Within HSE, BaSrZnF6 in P-31c is found to have a calculated direct gap Eg^dir of 7.45 eV and a calculated band gap in the presence of spin-orbit coupling of 7.43 eV.

Within HSE, Gd1 Ir1 K2 O6 in Fm-3m is found to have a calculated direct gap Eg^dir of 0.93 eV.